DFT results

Crystal & Symmetry & Method & Result \\
\hline
TiCr3S6 & R3 & PBEsol & unit cell volume (hexagonal axes, Z = 3) 472.8 Å³; volume per atom 15.76 Å³ \\
UO3 & Pm-3m & r²SCAN & volume of the conventional unit cell 70.96 Å³; number of formula units Z 1; volume per atom 17.74 Å³ \\
Ca$_{3}$In$_{2}$Cl$_{8}$ & No. 12 & r2SCAN+rVV10 & cell volume V 816.1 Å³; number of formula units Z 2 \\
Sb$_{4}$GaVO$_{10}$ & No. 8 & PBE & volume of the unit cell (Z = 2) 494.4 Å³ \\
zinc-blende GaSb & No. 216 & PET-MAD-S 1.6 (machine-learned potential) & volume of the conventional unit cell (Z = 4) 231.2 Å³; volume per atom 28.90 Å³ \\
Sr2Bi3 & Immm & PBEsol & unit cell volume 344.0 Å³; number of formula units Z 2 \\
CuGe$_{4}$Se$_{3}$Te$_{2}$ & No. 107 & PBEsol & unit-cell volume (20 atoms) 442.8 Å³; volume per atom 22.14 Å³ \\
Ag$_{3}$VTe$_{4}$ & No. 215 & r2SCAN+rVV10 & conventional cell volume (8 atoms) 252.0 Å³ \\